DFT results

With r2SCAN, we obtain for monoclinic Ni3 Pd2 Pt3 (space group C2/m) a total magnetic moment of 4.42 μB per formula unit. Calculations on tetragonal Bi1 Gd2 (space group P4/nmm) with r2SCAN yield a total magnetic moment of 0.0 μB per formula unit. With r2SCAN, we obtain for CaRhO3 (space group Cmcm) (remark: the magnetic order is undecided) a total magnetic moment of 1.0 μB per formula unit. With r2SCAN, we obtain for rhombohedral Co8 Fe3 Ga4 Sc1 (space group R3̄m) a total magnetic moment of 15.80 μB per formula unit.